First-principles data

Within r2SCAN+SOC, negative charge carriers (e⁻) in magnesium cyanamide (#194) is found to have a Seebeck coefficient at 900 K (doping 1e+18 per cm³) of -728 μV/K, a Seebeck coefficient at 900 K (doping 1e+19 per cm³) of -530 μV/K, a Seebeck coefficient at 900 K (doping 1e+20 per cm³) of -334 μV/K and a Seebeck coefficient at 900 K (doping 1e+21 per cm³) of -155 μV/K. A neutral Mn-site vacancy in MnPd₆In (#123) (calculated in a cell of 32 atoms) was studied in PBEsol+DMFT, where its largest lasting moment of a d shell in the paramagnet equals 4.089 μB and its largest instantaneous moment of a d shell equals 4.171 μB. Na5H4F (R-3m) was studied in HSE06+BSE, where its binding energy of the lowest direct exciton equals 0.981 eV, its energy of the lowest bright exciton equals 4.722 eV and its refractive index at 589 nm with excitons equals 1.913. Within DFT (r2SCAN), Er on Ga₂AsP(110) is found to have an interface energy of -2.57 J/m².